Formula & Symmetry & System & Theory & Total magnetic moment per atom [μB/atom] \\
\hline
Cs3SnTe3 & C2/c & - & r²SCAN+rVV10 & 0.0 \\
LaBiZnO$_{4}$ & P2$_{1}$/c, no. 14 & - & r²SCAN+rVV10 & 0.0 \\
Pu & P2$_{1}$/m, no. 11 & - & r²SCAN & 0.0 \\
Co$_{6}$AlGa & P4/mmm, no. 123 & 1 + 1 superlattice & r²SCAN & 1.2 \\
AgCd$_{2}$InSe$_{4}$ & I$\bar{4}$2m, no. 121 & - & r²SCAN & 0.0 \\
Pd7Cu2 & C2/m & - & r²SCAN & 0.1 \\
Na2PbMnBr8 & P2/m & - & r²SCAN+U+rVV10 & 0.3 \\
CuSO$_{4}$·5H$_{2}$O & P$\bar{1}$, no. 2 & - & SCAN & 0.0 \\